DFT results

Compound  Functional  Cell volume (2 atoms) [Å³]
B2 AlRu  CHGNet 0.3.0 (machine-learned potential)  26.96